Pb₃ZrSn₂O₉ (Pmm2) by MACE-MPA-0 (machine-learned potential) -> volume of the conventional unit cell (Z = 1) 219.0 Å³
half-Heusler MgPtSn by PBE -> volume of the conventional unit cell 257.0 Å³, number of atoms in the cell 12
Cd₅HgS₃Te₂Se (Cm) by PBEsol -> volume of the conventional unit cell (24 atoms) 680.8 Å³, volume per atom 28.37 Å³
SrNi₂Ge₂O₈ (P3̄c1) by PBE+U -> volume of the conventional unit cell (26 atoms) 405.9 Å³, volume per atom 15.61 Å³
Pb₂Ge₂C (Cm) by PET-OMAD-S (machine-learned potential) -> volume of the conventional unit cell 461.8 Å³, number of atoms in the cell 20
Cd7ZnTe8 (P3m1) by Stillinger-Weber (force field) -> volume of the conventional unit cell (16 atoms) 531.0 Å³
Heusler ScCu₂Al by PBEsol -> volume of the conventional unit cell 230.7 Å³, number of atoms in the cell 16
Na₂PtO₃ (C2/m) by LDA+U -> volume of the conventional unit cell 259.7 Å³, number of formula units Z 4
Y₂Cu₈AlGa₃ (P4̄m2) by r2SCAN -> volume of the conventional unit cell (14 atoms) 205.2 Å³
Sr₄BiAs (Cmcm) by PET-OMAD-S (machine-learned potential) -> volume of the conventional unit cell (24 atoms) 835.1 Å³
La₃YAg₄Te₈ (P1) by PBEsol -> volume of the conventional unit cell (16 atoms) 486.8 Å³
CaCdCu₄O₆ (Pmm2) by PBEsol -> volume of the conventional unit cell (12 atoms) 142.9 Å³, volume per atom 11.91 Å³
InGa₄P₃As₂ (Imm2) by GFN1-xTB (tight binding) -> volume of the conventional unit cell (20 atoms) 466.8 Å³, volume per atom 23.34 Å³
NaZnGa₈ (C2/m) by PBEsol -> volume of the conventional unit cell (Z = 2) 389.2 Å³
MnPdAuZn (I4̄m2) by r2SCAN -> volume of the conventional unit cell 120.7 Å³, number of formula units Z 2, volume per atom 15.09 Å³
Hf₂SnSiO₈ (I4̄m2) by MACE-MPA-0 (machine-learned potential) -> volume of the conventional unit cell 294.6 Å³, number of atoms in the cell 24